| Formula | Space group | Method | Result |
|---|---|---|---|
| TiRhSn | P63/mmc | OFR2 | volume of the unit cell (6 atoms) 99.30 Å³ |
| Nb2WC2 | R3m | r2SCAN+SOC | volume of the unit cell (hexagonal axes, 15 atoms) 186.6 Å³ |